Simulation summary

crystal & symmetry & system & theory & mean outward shift of the defect site's first shell of neighbours [Å] & largest shift of a host atom [Å] \\
\hline
CuSbS2 (copper antimony disulphide) & P-1 & neutral antimony vacancy (V(Sb)), 32-site supercell & r2SCAN meta-GGA & -0.140 & 0.871 \\
In2Cu9Sc & C2/m & neutral antisite copper on the indium sublattice (Cu(In)), 36-site supercell & r2SCAN meta-GGA & -0.054 & 0.170 \\
BiMoF6 & R-3 & neutral bismuth vacancy (V(Bi)), 32-site supercell & r2SCAN meta-GGA & 0.263 & 0.265 \\